* MgCoZn (Imma): DFT-r2SCAN cell volume V (12 atoms) 171.6 Å³, volume per atom 14.30 Å³
* La$_{2}$AlRhO$_{6}$ (P2$_{1}$/c): DFT-r2SCAN volume of the unit cell (20 atoms) 234.2 Å³, volume per atom 11.71 Å³